Computed values

r2SCAN+U gives trigonal Fe2MoO9Sr3 [#164] a ratio of bulk modulus to shear modulus of 1.85, a compressional wave velocity of 7.06 km s⁻¹, a S-wave velocity VS of 3.96 km s⁻¹, a vm of 4.41 km s⁻¹, a Debye temperature θD of 568 K and an amorphous limit of the lattice thermal conductivity of 1.6 W m⁻¹ K⁻¹.
r2SCAN+rVV10 predicts that tetragonal As2BaGe [#122] has a ratio of bulk modulus to shear modulus of 2.14, a compressional wave velocity of 3.74 km s⁻¹, a S-wave velocity VS of 2.01 km s⁻¹, a vm of 2.24 km s⁻¹, a Debye temperature θD of 220 K and an amorphous limit of the lattice thermal conductivity of 0.47 W m⁻¹ K⁻¹.
DFT (r2SCAN) predicts that monoclinic CFe2Ge2LaSc [#8] (remark: metallic, and in good metals electrons carry most of the heat) has a ratio of bulk modulus to shear modulus of 1.92, a compressional wave velocity of 5.06 km s⁻¹, a S-wave velocity VS of 2.80 km s⁻¹, a vm of 3.12 km s⁻¹, a Debye temperature θD of 362 K and an amorphous limit of the lattice thermal conductivity of 0.90 W m⁻¹ K⁻¹.
DFT (r2SCAN) gives orthorhombic Al5Fe4Ir [#47] (remark: metallic, and in good metals electrons carry most of the heat) a ratio of bulk modulus to shear modulus of 1.65, a compressional wave velocity of 6.07 km s⁻¹, a S-wave velocity VS of 3.51 km s⁻¹, a vm of 3.90 km s⁻¹, a Debye temperature θD of 499 K and an amorphous limit of the lattice thermal conductivity of 1.3 W m⁻¹ K⁻¹.